1. m-hafnium(IV) oxide, Ca replacing Hf complexed with Sn replacing Hf: HSE06 (remark: some electrons of Ca_Hf–Sn_Hf(-4) may be the host's own) metastable charge-state transition level (3-/4-) referenced to the VBM 4.64 eV, metastable charge-state transition level (3-/4-) under the CBM 1.05 eV